Simulation summary

When Na2LaSbTeS3 [Pm] is calculated with r2SCAN+D3(BJ)-ATM, the unit-cell volume (Z = 1) is 207.3 Å³.

We ran DFT (r2SCAN) on Mg2ScCd [I4/mmm] and found that its unit cell volume is 348.5 Å³, its number of formula units Z is 4 and its volume per atom is 21.78 Å³.

When Dy5S7 [C2/m, monoclinic] is calculated with DFT (r2SCAN), the volume of the conventional unit cell (24 atoms) is 545.5 Å³ and the volume per atom is 22.73 Å³.

When SbNOF6 [P2_1, monoclinic] is calculated with r2SCAN+rVV10, the unit-cell volume (Z = 2) is 242.6 Å³ and the volume per atom is 13.48 Å³.

When Al3Cu [Pm-3m] is calculated with PET-OMAD-S (machine-learned potential), the unit cell volume is 58.83 Å³ and the number of atoms in the cell is 4.

When NbV7O8 [Cmm2] is calculated with hybrid DFT (HSE06), the volume of the unit cell is 321.0 Å³ and the number of formula units Z is 2.

When CdS [P6_3mc, hexagonal] is calculated with Stillinger-Weber (force field), the cell volume V (Z = 20) is 993.2 Å³ and the volume per atom is 24.83 Å³.

When HoMn6Zn2Sn4 [P6/mmm, hexagonal] is calculated with DFT (PBE), the unit cell volume (Z = 1) is 222.3 Å³ and the volume per atom is 17.10 Å³.

We ran DFT (PBEsol) on Ni3Sn [P6_3/mmc, hexagonal] and found that its cell volume V is 99.38 Å³ and its number of atoms in the cell is 8.

When Ca6Pd2SbAu3 [Immm, orthorhombic] is calculated with r2SCAN+D3(BJ), the unit cell volume is 554.7 Å³ and the number of formula units Z is 2.

We ran PET-OMat-S (machine-learned potential) on Cr2GaN [R3m, rhombohedral] and found that its cell volume V (hexagonal axes, 12 atoms) is 134.9 Å³.

When Al2HfN2 [C2/m] is calculated with r2SCAN+D3(BJ), the cell volume (10 atoms) is 112.5 Å³.

When VO2 [Fmm2, orthorhombic] is calculated with HSE06+D3(BJ), the cell volume is 120.8 Å³ and the number of formula units Z is 4.

We ran PET-OMat-S (machine-learned potential) on zinc-blende BP and found that its conventional cell volume (Z = 4) is 93.95 Å³.

When Sn3N4 [Pnma, orthorhombic] is calculated with DFT (PBEsol), the unit-cell volume (28 atoms) is 355.7 Å³.

We ran DFT (r2SCAN) on chalcopyrite ZnGeP2 [I-42d] and found that its volume of the unit cell (Z = 4) is 318.7 Å³.

We ran r2SCAN+D3(BJ) on Zn3Sn5O8 [P4mm] and found that its cell volume is 266.4 Å³ and its number of atoms in the cell is 16.

We ran MEAM (force field) on 27R-SiC and found that its conventional cell volume (hexagonal axes) is 559.0 Å³, its number of formula units Z is 27 and its volume per atom is 10.35 Å³.

We ran PET-OMat-S (machine-learned potential) on KTlO2 [R-3m, rhombohedral] and found that its unit-cell volume (hexagonal axes) is 197.4 Å³ and its number of atoms in the cell is 12.

We ran PBE+D3 on Cd3S2Se [C2, monoclinic] and found that its unit cell volume is 280.2 Å³ and its number of atoms in the cell is 12.

We ran rigid-ion Morse (force field) on TiGeO4 [P2_1/c, monoclinic] and found that its unit cell volume is 119.1 Å³ and its number of formula units Z is 2.

We ran MACE-MPA-0 (machine-learned potential) on Sn2AsTe [R-3m, rhombohedral] and found that its cell volume V (hexagonal axes) is 335.5 Å³ and its number of formula units Z is 3.

When Gd2Cu2Sn [P4/mbm, tetragonal] is calculated with DFT (r2SCAN), the unit cell volume is 214.7 Å³ and the number of formula units Z is 2.

We ran DFT (PBEsol) on Ta10W8CoRu [I4/mmm, tetragonal] and found that its unit cell volume is 647.4 Å³ and its number of atoms in the cell is 40.

We ran HSEsol on Zr3AlN [Cmcm, orthorhombic] and found that its unit cell volume (20 atoms) is 340.3 Å³.

We ran MACE-MPA-0 (machine-learned potential) on delafossite CuCrO2 and found that its volume of the unit cell (hexagonal axes, 12 atoms) is 138.8 Å³ and its volume per atom is 11.57 Å³.

We ran Stillinger-Weber (force field) on Cd4SSe2Te [I-42m] and found that its unit-cell volume is 454.3 Å³, its number of atoms in the cell is 16 and its volume per atom is 28.39 Å³.

When GeBr2 [P-3m1, trigonal] is calculated with r2SCAN+rVV10, the cell volume V is 87.08 Å³, the number of atoms in the cell is 3 and the volume per atom is 29.03 Å³.

We ran r2SCAN+rVV10 on KLuGe2O6 [C2/c] and found that its unit-cell volume is 551.6 Å³ and its number of atoms in the cell is 40.

We ran DFT (r2SCAN) on HfWC2 [R-3m, rhombohedral] and found that its cell volume (hexagonal axes) is 135.0 Å³ and its number of formula units Z is 3.

When Sb4Se4TeS [P2/m, monoclinic] is calculated with PET-OMAD-S+D3(BJ) (machine-learned potential), the cell volume V is 250.9 Å³, the number of formula units Z is 1 and the volume per atom is 25.09 Å³.

We ran DFT (PBEsol) on CaRuCuSi2 [I-4m2, tetragonal] and found that its unit cell volume (Z = 2) is 160.1 Å³.